Calculated properties

Crystal  Space group  Method  Remark  Result
Sr2Ag2Se3  C2/m, no. 12  DFT (PBEsol)  -  unit-cell volume 693.4 Å³; number of formula units Z 4
TlScPuBr6  P-31c  r²SCAN+U  -  unit-cell volume (Z = 2) 661.1 Å³
CsGaSCl2  Immm, no. 71  HSE06 hybrid DFT  -  unit-cell volume 732.8 Å³; number of formula units Z 4
cubic SrF2  -  MS2  -  unit-cell volume (12 atoms) 195.7 Å³
EuPd4B4  P42/n  PBE+U  -  unit-cell volume 245.2 Å³; number of atoms in the cell 18
BaAl2  Fd-3m, no. 227  r2SCAN meta-GGA  -  unit-cell volume (Z = 8) 616.5 Å³; volume per atom 25.69 Å³
SrCaCd2  Amm2, no. 38  DFT-LDA  doubtful: it relaxed to a cell whose proportions differ from the given one's by over 8%  unit-cell volume 227.4 Å³; number of atoms in the cell 8
Ta4V3W6Al3  Pmm2, no. 25  r2SCAN meta-GGA  -  unit-cell volume (Z = 1) 251.0 Å³
RhGe4P4  P1, no. 1  r2SCAN meta-GGA  -  unit-cell volume 167.2 Å³; number of atoms in the cell 9
ZrS3  Cmcm, no. 63  SevenNet-l3i5+D3(BJ) (machine-learned potential)  -  unit-cell volume (Z = 4) 330.7 Å³; volume per atom 20.67 Å³
LiTaCoAl  F-43m, no. 216  PET-OMat-S (machine-learned potential)  -  unit-cell volume 210.4 Å³; number of atoms in the cell 16
2H-CuInO2  P63/mmc  SevenNet-0+D3(BJ) (machine-learned potential)  -  unit-cell volume 111.2 Å³; number of formula units Z 2
ZrGe4O10  P-1, no. 2  HSE06 hybrid DFT  -  unit-cell volume (Z = 2) 298.2 Å³
MgCuP  P4/nmm, no. 129  HSE06 hybrid DFT  -  unit-cell volume (Z = 2) 90.84 Å³
LiMnBiF6  P321  PBE+U  -  unit-cell volume 388.3 Å³; number of atoms in the cell 27
InSb  -  PET-OMAD-S (machine-learned potential)  -  unit-cell volume 276.8 Å³; number of formula units Z 4